DFT results

ZnV3O8 in P21/m, no. 11 by r2SCAN+U -> E_hull 37 meV/atom, density 3.78 g/cc